{"formula": "potassium scandium fluoride (KScF4)", "sg": "C2/m", "case": "conduction electrons", "xc": "HSE06 + spin-orbit coupling", "Seebeck coefficient (1e+18 cm⁻³ doping, 900 K) [μV/K]": -731, "Seebeck coefficient (1e+19 cm⁻³ doping, 900 K) [μV/K]": -532, "Seebeck coefficient (1e+20 cm⁻³ doping, 900 K) [μV/K]": -334, "Seebeck coefficient (1e+21 cm⁻³ doping, 900 K) [μV/K]": -138}
{"formula": "Ge4SiS6", "sg": "Cc", "case": "hole carriers", "xc": "r2SCAN + spin-orbit coupling", "Seebeck coefficient (1e+18 cm⁻³ doping, 900 K) [μV/K]": 718, "Seebeck coefficient (1e+19 cm⁻³ doping, 900 K) [μV/K]": 520, "Seebeck coefficient (1e+20 cm⁻³ doping, 900 K) [μV/K]": 322, "Seebeck coefficient (1e+21 cm⁻³ doping, 900 K) [μV/K]": 134}
{"formula": "rubidium tin oxide (Rb4SnO4)", "sg": "P-1", "case": "hole carriers", "xc": "HSE06 + spin-orbit coupling", "remark": "The holes are so heavy that they may hop rather than move in bands, which the calculation assumes", "Seebeck coefficient (1e+18 cm⁻³ doping, 900 K) [μV/K]": 844, "Seebeck coefficient (1e+19 cm⁻³ doping, 900 K) [μV/K]": 646, "Seebeck coefficient (1e+20 cm⁻³ doping, 900 K) [μV/K]": 447, "Seebeck coefficient (1e+21 cm⁻³ doping, 900 K) [μV/K]": 251}
{"formula": "rubidium gold oxide (Rb7Au5O2)", "sg": "Immm", "case": "conduction electrons", "xc": "r2SCAN + spin-orbit coupling", "remark": "The undoped crystal's own electrons and holes change the coefficient by 10 μV/K or more up to 10¹⁸ per cm³ at 900 K, and the second set's often at heavier doping and lower temperature too. Those values hang on the gap, and on giving electrons and holes the same relaxation time. r2SCAN usually makes a gap too narrow", "Seebeck coefficient (1e+18 cm⁻³ doping, 900 K) [μV/K]": -432, "Seebeck coefficient (1e+19 cm⁻³ doping, 900 K) [μV/K]": -355, "Seebeck coefficient (1e+20 cm⁻³ doping, 900 K) [μV/K]": -189, "Seebeck coefficient (1e+21 cm⁻³ doping, 900 K) [μV/K]": -67}
{"formula": "La2OTe2", "sg": "Ibam", "case": "hole carriers", "xc": "HSE06 + spin-orbit coupling", "Seebeck coefficient (1e+18 cm⁻³ doping, 900 K) [μV/K]": 159, "Seebeck coefficient (1e+19 cm⁻³ doping, 900 K) [μV/K]": 341, "Seebeck coefficient (1e+20 cm⁻³ doping, 900 K) [μV/K]": 179, "Seebeck coefficient (1e+21 cm⁻³ doping, 900 K) [μV/K]": 74}
{"formula": "YPSe2S2", "sg": "P-1", "case": "holes", "xc": "HSE06 + spin-orbit coupling", "Seebeck coefficient (1e+18 cm⁻³ doping, 900 K) [μV/K]": 748, "Seebeck coefficient (1e+19 cm⁻³ doping, 900 K) [μV/K]": 550, "Seebeck coefficient (1e+20 cm⁻³ doping, 900 K) [μV/K]": 352, "Seebeck coefficient (1e+21 cm⁻³ doping, 900 K) [μV/K]": 157}
{"formula": "magnesium mercury cadmium sulfide (Mg2HgCdS4)", "sg": "I-42m", "case": "hole carriers", "xc": "HSE06 + spin-orbit coupling", "Seebeck coefficient (1e+18 cm⁻³ doping, 900 K) [μV/K]": 766, "Seebeck coefficient (1e+19 cm⁻³ doping, 900 K) [μV/K]": 568, "Seebeck coefficient (1e+20 cm⁻³ doping, 900 K) [μV/K]": 372, "Seebeck coefficient (1e+21 cm⁻³ doping, 900 K) [μV/K]": 189}
{"formula": "calcium vanadium oxide (Ca2V2O7)", "sg": "C2/m", "case": "hole carriers", "xc": "HSE06 + spin-orbit coupling", "Seebeck coefficient (1e+18 cm⁻³ doping, 900 K) [μV/K]": 859, "Seebeck coefficient (1e+19 cm⁻³ doping, 900 K) [μV/K]": 661, "Seebeck coefficient (1e+20 cm⁻³ doping, 900 K) [μV/K]": 463, "Seebeck coefficient (1e+21 cm⁻³ doping, 900 K) [μV/K]": 266}
{"formula": "half-Heusler MgCuSb", "sg": "F-43m", "case": "holes", "xc": "HSE06 + spin-orbit coupling", "Seebeck coefficient (1e+18 cm⁻³ doping, 900 K) [μV/K]": -1, "Seebeck coefficient (1e+19 cm⁻³ doping, 900 K) [μV/K]": -1, "Seebeck coefficient (1e+20 cm⁻³ doping, 900 K) [μV/K]": 2, "Seebeck coefficient (1e+21 cm⁻³ doping, 900 K) [μV/K]": 31}
{"formula": "MgGeSe2", "sg": "P-3m1", "case": "conduction electrons", "xc": "r2SCAN + spin-orbit coupling", "Seebeck coefficient (1e+18 cm⁻³ doping, 900 K) [μV/K]": -618, "Seebeck coefficient (1e+19 cm⁻³ doping, 900 K) [μV/K]": -430, "Seebeck coefficient (1e+20 cm⁻³ doping, 900 K) [μV/K]": -263, "Seebeck coefficient (1e+21 cm⁻³ doping, 900 K) [μV/K]": -133}
{"formula": "gallium aluminum telluride (Ga2AlTe3)", "sg": "C2/m", "case": "conduction electrons", "xc": "r2SCAN + spin-orbit coupling", "Seebeck coefficient (1e+18 cm⁻³ doping, 900 K) [μV/K]": -699, "Seebeck coefficient (1e+19 cm⁻³ doping, 900 K) [μV/K]": -501, "Seebeck coefficient (1e+20 cm⁻³ doping, 900 K) [μV/K]": -307, "Seebeck coefficient (1e+21 cm⁻³ doping, 900 K) [μV/K]": -140}
{"formula": "K3Si(NO3)F6", "sg": "P63/mmc", "case": "hole carriers", "xc": "HSE06 + spin-orbit coupling", "remark": "The holes are so heavy that they may hop rather than move in bands, which the calculation assumes", "Seebeck coefficient (1e+18 cm⁻³ doping, 900 K) [μV/K]": 759, "Seebeck coefficient (1e+19 cm⁻³ doping, 900 K) [μV/K]": 561, "Seebeck coefficient (1e+20 cm⁻³ doping, 900 K) [μV/K]": 362, "Seebeck coefficient (1e+21 cm⁻³ doping, 900 K) [μV/K]": 158}
{"formula": "TeSe2O6", "sg": "P21/c", "case": "hole carriers", "xc": "r2SCAN + spin-orbit coupling", "Seebeck coefficient (1e+18 cm⁻³ doping, 900 K) [μV/K]": 665, "Seebeck coefficient (1e+19 cm⁻³ doping, 900 K) [μV/K]": 467, "Seebeck coefficient (1e+20 cm⁻³ doping, 900 K) [μV/K]": 271, "Seebeck coefficient (1e+21 cm⁻³ doping, 900 K) [μV/K]": 94}
{"formula": "Al8C3N4", "sg": "R-3m", "case": "hole carriers", "xc": "HSE06 + spin-orbit coupling", "Seebeck coefficient (1e+18 cm⁻³ doping, 900 K) [μV/K]": -16, "Seebeck coefficient (1e+19 cm⁻³ doping, 900 K) [μV/K]": -16, "Seebeck coefficient (1e+20 cm⁻³ doping, 900 K) [μV/K]": -15, "Seebeck coefficient (1e+21 cm⁻³ doping, 900 K) [μV/K]": -4}
{"formula": "C2H6BaN8O4", "sg": "C2/c", "case": "conduction electrons", "xc": "HSE06 + spin-orbit coupling", "Seebeck coefficient (1e+18 cm⁻³ doping, 900 K) [μV/K]": -774, "Seebeck coefficient (1e+19 cm⁻³ doping, 900 K) [μV/K]": -576, "Seebeck coefficient (1e+20 cm⁻³ doping, 900 K) [μV/K]": -377, "Seebeck coefficient (1e+21 cm⁻³ doping, 900 K) [μV/K]": -173}
{"formula": "zinc aluminum sulfide (Zn3Al2S6)", "sg": "R3", "case": "conduction electrons", "xc": "r2SCAN + spin-orbit coupling", "Seebeck coefficient (1e+18 cm⁻³ doping, 900 K) [μV/K]": -491, "Seebeck coefficient (1e+19 cm⁻³ doping, 900 K) [μV/K]": -300, "Seebeck coefficient (1e+20 cm⁻³ doping, 900 K) [μV/K]": -167}
{"formula": "sodium niobium oxide (NaNbO2)", "sg": "P63/mmc", "case": "hole carriers", "xc": "r2SCAN + spin-orbit coupling", "Seebeck coefficient (1e+18 cm⁻³ doping, 900 K) [μV/K]": 609, "Seebeck coefficient (1e+19 cm⁻³ doping, 900 K) [μV/K]": 412, "Seebeck coefficient (1e+20 cm⁻³ doping, 900 K) [μV/K]": 223, "Seebeck coefficient (1e+21 cm⁻³ doping, 900 K) [μV/K]": 86}
{"formula": "BaAgScF6", "sg": "P-31c", "case": "electrons", "xc": "r2SCAN + spin-orbit coupling", "Seebeck coefficient (1e+18 cm⁻³ doping, 900 K) [μV/K]": -579, "Seebeck coefficient (1e+19 cm⁻³ doping, 900 K) [μV/K]": -382, "Seebeck coefficient (1e+20 cm⁻³ doping, 900 K) [μV/K]": -193, "Seebeck coefficient (1e+21 cm⁻³ doping, 900 K) [μV/K]": -58}
{"formula": "tetragonal CsAuBr3 perovskite", "sg": "I4/mmm", "case": "hole carriers", "xc": "r2SCAN + spin-orbit coupling", "remark": "The undoped crystal's own electrons and holes change the coefficient by 10 μV/K or more up to 10¹⁹ per cm³ at 600 K and up to 10¹⁹ at 900 K, and the second set's often at heavier doping and lower temperature too. Those values hang on the gap, and on giving electrons and holes the same relaxation time. r2SCAN usually makes a gap too narrow. HSE06 gives these bands a gap of 0.72 eV", "Seebeck coefficient (1e+18 cm⁻³ doping, 900 K) [μV/K]": 2, "Seebeck coefficient (1e+19 cm⁻³ doping, 900 K) [μV/K]": 133, "Seebeck coefficient (1e+20 cm⁻³ doping, 900 K) [μV/K]": 220, "Seebeck coefficient (1e+21 cm⁻³ doping, 900 K) [μV/K]": 75}
{"formula": "NdOBr", "sg": "P4/nmm", "case": "electrons", "xc": "HSE06 hybrid DFT", "Seebeck coefficient (1e+18 cm⁻³ doping, 900 K) [μV/K]": -787, "Seebeck coefficient (1e+19 cm⁻³ doping, 900 K) [μV/K]": -589, "Seebeck coefficient (1e+20 cm⁻³ doping, 900 K) [μV/K]": -395, "Seebeck coefficient (1e+21 cm⁻³ doping, 900 K) [μV/K]": -215}
{"formula": "Mg3Si4O10(OH)2", "sg": "P-1", "case": "electrons", "xc": "HSE06 + spin-orbit coupling", "Seebeck coefficient (1e+18 cm⁻³ doping, 900 K) [μV/K]": -544, "Seebeck coefficient (1e+19 cm⁻³ doping, 900 K) [μV/K]": -348, "Seebeck coefficient (1e+20 cm⁻³ doping, 900 K) [μV/K]": -165}
{"formula": "TeSe2", "sg": "R-3m", "case": "conduction electrons", "xc": "HSE06 + spin-orbit coupling", "Seebeck coefficient (1e+18 cm⁻³ doping, 900 K) [μV/K]": -80, "Seebeck coefficient (1e+19 cm⁻³ doping, 900 K) [μV/K]": -153, "Seebeck coefficient (1e+20 cm⁻³ doping, 900 K) [μV/K]": -124}